Compound & Space group & Theory & Calculated direct gap Eg,dir [eV] \\
\hline
K2Sn2O5 & C2/m & DFT-PBEsol & 1.431 \\
C4H9P7 & P21/m & HSE06+D3(BJ) & 2.244 \\